First-principles data

Q: What does r²SCAN+D3(BJ) give for AlPSiSe [#156]?
A: The unit cell volume is 89.95 Å³ and the number of atoms in the cell is 4.

Q: What does r²SCAN give for Ca3Pt7Cu2 [#166]?
A: The cell volume (hexagonal axes, 36 atoms) is 640.1 Å³ and the volume per atom is 17.78 Å³.

Q: What does PBEsol give for Cs2PtF4BrCl [#107]?
A: The cell volume V is 413.4 Å³ and the number of formula units Z is 2.

Task: estimate the r²SCAN+D3(BJ) result for C20H12As4S4 [#15].
Answer: unit cell volume 2172 Å³ and number of formula units Z 4

Task: estimate the PBE result for BaO2 [#62] (remark: doubtful: this method may have relaxed the cell to another structure than the given one).
Answer: conventional cell volume (Z = 4) 217.2 Å³

Task: estimate the MACE-MPA-0 (machine-learned potential) result for Sr2HfZrO6 [#87].
Answer: volume of the unit cell 283.6 Å³ and number of formula units Z 2

Q: What does r²SCAN give for CaRh4As3 [#123]?
A: The cell volume is 135.0 Å³ and the number of atoms in the cell is 8.

Q: What does r²SCAN give for MoIr2 [#63]?
A: The unit-cell volume (Z = 4) is 174.1 Å³.

Task: estimate the MACE-MPA-0 (machine-learned potential) result for CuGeF6 [#2].
Answer: volume of the conventional unit cell (8 atoms) 103.9 Å³

Q: What does r²SCAN+D3(BJ) give for K2BaTa2O7 [#139]?
A: The cell volume V is 349.5 Å³ and the number of atoms in the cell is 24.

Task: estimate the HISS result for SrScZn2Ga2 [#164].
Answer: unit cell volume (6 atoms) 126.8 Å³

Q: What does revTPSS give for MgScTa [#156]?
A: The unit-cell volume is 61.87 Å³, the number of formula units Z is 1 and the volume per atom is 20.62 Å³.

Q: What does r²SCAN give for CaMgCu2 [#166]?
A: The volume of the unit cell (hexagonal axes) is 248.6 Å³ and the number of atoms in the cell is 12.

Q: What does r²SCAN give for U2Tc3Si5 [#128]?
A: The conventional cell volume is 658.4 Å³ and the number of atoms in the cell is 40.

Task: estimate the PET-MAD-S 1.6 (machine-learned potential) result for CuAu-ordered In0.5Ga0.5Sb.
Answer: cell volume (4 atoms) 127.7 Å³

Task: estimate the PBE+D3(BJ) result for WO3 [#63].
Answer: volume of the conventional unit cell 260.7 Å³ and number of atoms in the cell 16